First-principles data

PET-MAD-S 1.6 (machine-learned potential) run on La3CSb [P63/mmc, hexagonal], (10-10) surface plane, 18.1 Å film finished: surface energy per unit area = 0.50 J m⁻²